DFT results

At the r2SCAN+U level, MgMn6O12 (Cc, no. 9) shows an E_above_hull of 25 meV per atom and a crystallographic density D_x of 4.61 g cm⁻³.
At the rev-vdW-DF2 level, L1₂-ordered Pt3Ag shows a softest optical mode frequency at q = 0 (negative if unstable) of 121.0 cm⁻¹.
At the r2SCAN meta-GGA level, Ca4YScS6 (C2/m) (on the lattice of Ca4YScSe6) shows a softest optical mode frequency at q = 0 (negative if unstable) of 99.98 cm⁻¹.
According to r2SCAN+SOC, n-type conduction in BaAg2SiSe2S2 (C2, no. 5) has a thermopower S with 1e+18 carriers/cm³ at 600 K of -423 uV/K, a thermopower S with 1e+19 carriers/cm³ at 600 K of -234 uV/K and a thermopower S with 1e+20 carriers/cm³ at 600 K of -102 uV/K.
At the r2SCAN meta-GGA level, CsCuHfS3 (Cmcm) shows a m_e* of 0.76 m_e.
At the r2SCAN meta-GGA level, CsC6 (P63/mmc, no. 194) shows a volume per atom of 13.6 Å³ per atom.
According to r2SCAN shifted to the HSE06 gap, Ba3ZnPu2O9 (P-3m1, no. 164) has a zero-frequency electronic refractive index of 2.13, a high-frequency dielectric constant of 4.56, a real part of the complex refractive index at 589 nm of 2.21, a birefringence Δn at long wavelengths of 0.032, a birefringence at 589 nm of 0.038 and an Abbe coefficient of 19.
At the r2SCAN meta-GGA level, CaNbVO6 (P-31c, no. 163) shows a hole effective mass in the ab plane of 3.5 m_e and an effective hole mass along the crystallographic c axis of 2.5 m_e.
At the r2SCAN+rVV10 level, amorphous Si0.82Na0.12Ca0.06O1.76 (remark: a learned potential made the glass; this method failed its lab check; its conductivities tend to be low) shows an Allen–Feldman thermal conductivity κ_AF at T = 600 K of 1.04 W/mK.
According to r2SCAN meta-GGA, AgCu2Al (P-6m2, no. 187) has an incompressibility of 127 GPa.
According to r2SCAN meta-GGA, Sr2Rh9B6 (P6/mmm) has a V_zz(Sr) of 10.5 ×10²¹ V/m², an EFG asymmetry parameter η at the Sr site of 0.00, a magnitude of C_Q(Sr) of 77.1 MHz and a Sr NQR frequency ν_NQR (highest line) of 12.8 MHz.
At the r2SCAN meta-GGA level, Zr2VAl (P4/mmm, no. 123) shows a volume per atom of 19.2 Å³ per atom.
According to Boltzmann equation in r2SCAN, disodium trititanate (P21/m, no. 11) has an off-diagonal share of κ_lat at 300 K with the r2SCAN meta-GGA of 37.06 %, a r2SCAN Boltzmann-transport lattice thermal conductivity anisotropy (highest/lowest direction) at 300 K of 2.08, a lattice thermal conductivity along the least conductive direction at 300 K (BTE, r2SCAN) of 1.36 W/mK, a mean relative phonon linewidth at 300 K (r2SCAN) of 7.1 % and a Tr(κ_L)/3 at 300 K from DFT (r2SCAN) and the Boltzmann transport equation of 2.08 W/mK.
According to r2SCAN+U, Mn6OF11 (C2, no. 5) has a stiffness coefficient c11 of 156 GPa, a stiffness coefficient c12 of 57.1 GPa, a stiffness coefficient c13 of 98.8 GPa, a stiffness coefficient c22 of 202 GPa, a stiffness coefficient c23 of 59.7 GPa and a stiffness coefficient c33 of 156 GPa.
At the r2SCAN+rVV10 level, Rb2NpS4 (I4/mmm, no. 139) shows a formation energy from the elements of -1.39 eV/atom.
According to r2SCAN meta-GGA, Ir2HfAl (I4/mmm, no. 139) has a total DOS at the Fermi energy calculated with SOC of 0.19 per eV per atom and a binding energy per atom relative to free atoms (SOC included) of 6.65 eV/atom.
According to DFT (PBEsol), PbSeS (P2/m, no. 10) has a volume per atom of 28.8 Å³ per atom.
At the r2SCAN with HSE06 band edges level, the Tc3Os/a-Al2O3 interface (remark: a learned potential made the glass; doubtful) shows a φ_Bp of 4.218 eV.
At the HSE06 hybrid DFT level, the oxygen 1s core state in ordered Ge0.5Si0.5O2 (P3121, no. 152) shows a binding energy E_B (E_VBM = 0) of 527.45 eV.
At the r2SCAN meta-GGA level, LaRhGa (P-62m, no. 189) shows a volume per atom of 20.7 Å³ per atom.
At the r2SCAN meta-GGA level, Zr6CoBi2 (P-62m, no. 189) shows a shear elastic modulus of 63 GPa and a tensile modulus of 160 GPa.
According to HSE06 hybrid DFT, double perovskite NaBa2ReO6 has a theoretical band gap E_g of 3.30 eV.
According to HSE06 hybrid DFT, TlBaLaSc2Se2S4 (Cc, no. 9) has an a-axis lattice thermal conductivity at 300 K (BTE, HSE06) of 0.75 W/mK, a κ_L along b at 300 K (BTE, HSE06) of 0.47 W/mK, a κ_L,c (300 K, BTE, HSE06) of 0.72 W/mK, a cutoff MFP giving half of the total lattice thermal conductivity at 300 K by the BTE with the HSE06 hybrid functional of 8.4 nm, an average isotopically pure lattice thermal conductivity at 300 K (BTE, HSE06) of 0.66 W/mK and a proportion of heat-carrying phonon scattering due to 4-phonon interactions at 300 K (Peierls-Boltzmann equation, HSE06 hybrid functional) of 16.2 %.
At the HSE06 hybrid DFT level, Sr3GeS4 (Pmm2, no. 25) shows a theoretical band gap E_g of 1.82 eV.